With r²SCAN+rVV10 with the gap of G0W0@r²SCAN, with independent particles, we obtain for indium antimonide (InSb) (gap: G0W0, wavelength: 365, period: 100, width: 30, height: 150) a thin-film refractive index (n) at λ = 365 nm of 3.95 and an imaginary refractive index k of the film at 365 nm of 1.86. Calculations on Pb3ZnSe2Te2 [R3m] with OFR2 yield a calculated lowest direct band-gap energy E_dir of 0.864 eV. Calculations on Sn2Re2STe7 [P3m1] with hybrid DFT (HSE06) yield a calculated band gap of 0.00 eV. With MACE-MPA-0 (machine-learned potential), we obtain for InAl4N3As2 [R3m] a bulk elastic modulus of 107 GPa. Calculations on ZnAlON [Pca2_1] with DFT (r2SCAN) (remark: signs depend on the cell's orientation) yield a linear electro-optic coefficient r33 of 1.87 pm/V, a linear electro-optic coefficient r23 of -0.87 pm/V, a linear electro-optic coefficient r13 of -0.58 pm/V, a linear electro-optic coefficient r42 of -0.44 pm/V and a linear electro-optic coefficient r51 of -0.28 pm/V. Calculations on Sc2YAlO6 [R-3] with LC-ωPBE yield a calculated band gap of 11.77 eV. With hybrid DFT (HSE06), we obtain for C7H13NO4 [Pc] a calculated lowest direct bandgap of 6.61 eV and a calculated SOC-corrected band gap of 6.61 eV. Calculations on Sc5Si2As [I4/mcm] with DFT (r2SCAN) yield an interstitial electron count per f.u. of 0.22.